r²SCAN+rVV10 gives BeICl (Ima2) a highest vibration at Γ, without the longitudinal shift of 626 cm⁻¹, a strongest Raman line between 120 and 400 cm⁻¹ of 231 cm⁻¹, a scattering efficiency of the strongest Raman line between 120 and 400 cm⁻¹ of 152.1 10⁻⁹ per cm and steradian, a scattering efficiency of all the Raman lines between 120 and 400 cm⁻¹, longitudinal ones aside of 237.8 10⁻⁹ per cm and steradian and a share of the strongest Raman line between 120 and 400 cm⁻¹ in the spectrum's area of 37 %.

PBE predicts that YPtSi (Pnma) (spin-paired calculation) has a density of 9.18 g/cm³, a cohesive energy of 5.97 eV/atom and a states at Fermi level of 0.44 per eV per atom.

r²SCAN+rVV10 predicts that GaSn3F9 (R-3) has a net moment of 0.00 μB per atom.

HSE06+D3 gives UTiO5 (Pbcm) a theoretical band gap of 2.74 eV.